Within r2SCAN, MnMgSc2C (P4/mmm) is found to have a reflectivity (450 nm) of 44 %, a reflectivity (550 nm) of 47 %, a reflectivity (633 nm) of 51 % and a reflectivity (650 nm) of 49 %. Within r²SCAN+rVV10, BiCuSrSb (P4/nmm) is found to have a reflectivity (450 nm) of 27 %, a reflectivity (550 nm) of 43 %, a reflectivity (633 nm) of 58 % and a reflectivity (650 nm) of 61 %. Within r2SCAN, Y6As5Se (C2/m) is found to have a reflectivity (450 nm) of 35 %, a reflectivity (550 nm) of 35 %, a reflectivity (633 nm) of 33 % and a reflectivity (650 nm) of 33 %. Within r²SCAN+rVV10, SnZnAg2Te3S (Cm) is found to have a reflectivity (450 nm) of 30 %, a reflectivity (550 nm) of 28 %, a reflectivity (633 nm) of 28 % and a reflectivity (650 nm) of 28 %. Cd3LiRb4F12 (Im-3m) was studied in r2SCAN, where its reflectivity (450 nm) equals 1 %, its reflectivity (550 nm) equals 2 %, its reflectivity (633 nm) equals 2 % and its reflectivity (650 nm) equals 2 %. Ga2Ni5Te4 (P-3m1) was studied in r²SCAN+rVV10, where its reflectivity (450 nm) equals 51 %, its reflectivity (550 nm) equals 49 %, its reflectivity (633 nm) equals 51 % and its reflectivity (650 nm) equals 53 %. Within r2SCAN, Ag3Au8In (P2/m) is found to have a reflectivity (450 nm) of 48 %, a reflectivity (550 nm) of 74 %, a reflectivity (633 nm) of 86 % and a reflectivity (650 nm) of 87 %. Within r2SCAN, DyAsSe (Pnma) is found to have a reflectivity (450 nm) of 33 %, a reflectivity (550 nm) of 44 %, a reflectivity (633 nm) of 48 % and a reflectivity (650 nm) of 48 %. LaCuAl3 (I-4m2) was studied in r2SCAN, where its reflectivity (450 nm) equals 61 %, its reflectivity (550 nm) equals 56 %, its reflectivity (633 nm) equals 55 % and its reflectivity (650 nm) equals 55 %. Ca2Au3Ga4 (Cmce) was studied in r2SCAN, where its reflectivity (450 nm) equals 65 %, its reflectivity (550 nm) equals 70 %, its reflectivity (633 nm) equals 72 % and its reflectivity (650 nm) equals 72 %. Within r2SCAN, Ti5TaFe4 (P4/mmm) is found to have a reflectivity (450 nm) of 57 %, a reflectivity (550 nm) of 58 %, a reflectivity (633 nm) of 58 % and a reflectivity (650 nm) of 58 %. AuCaBaSi3 (Fmmm) was studied in r2SCAN, where its reflectivity (450 nm) equals 43 %, its reflectivity (550 nm) equals 44 %, its reflectivity (633 nm) equals 41 % and its reflectivity (650 nm) equals 40 %. InSr2N (Cmcm) was studied in r²SCAN+rVV10, where its reflectivity (450 nm) equals 44 %, its reflectivity (550 nm) equals 36 %, its reflectivity (633 nm) equals 42 % and its reflectivity (650 nm) equals 43 %. Within r2SCAN, B2 LuZn (Pm-3m) is found to have a reflectivity (450 nm) of 49 %, a reflectivity (550 nm) of 51 %, a reflectivity (633 nm) of 52 % and a reflectivity (650 nm) of 52 %. MgNiPt2 (I4/mmm) was studied in r2SCAN, where its reflectivity (450 nm) equals 59 %, its reflectivity (550 nm) equals 58 %, its reflectivity (633 nm) equals 61 % and its reflectivity (650 nm) equals 61 %. Within r2SCAN, Ti2Cr3Si (R-3m) is found to have a reflectivity (450 nm) of 55 %, a reflectivity (550 nm) of 62 %, a reflectivity (633 nm) of 61 % and a reflectivity (650 nm) of 62 %.